Simulation summary

According to r²SCAN+U, VAlSr2O5 [#46] (evaluated at temperature T = 300 K) has a κ_lat of 4.6 W/mK, a lattice thermal conductivity κ_pure of isotopically pure material of 4.6 W/mK, a lattice thermal conductivity at a grain size of 100 nm of 3.2 W/mK, a lattice thermal diffusivity of 1.9 mm²/s, a constant-volume heat capacity of 2.45 MJ/(m³ K) and a specific-heat-weighted anharmonic phonon linewidth in percent of frequency of 2.1. According to DD-RSH-CAM, an oxygen self-interstitial in lanthanum oxyorthosilicate (La2SiO5) [#14] has an E(2+/+) - E_VBM of 1.46 eV, an E_CBM - E(2+/+) of 6.25 eV, an E(+/0) - E_VBM of 2.08 eV, an E_CBM - E(+/0) of 5.63 eV, an E(0/2-) - E_VBM of 4.23 eV and an E_CBM - E(0/2-) of 3.48 eV.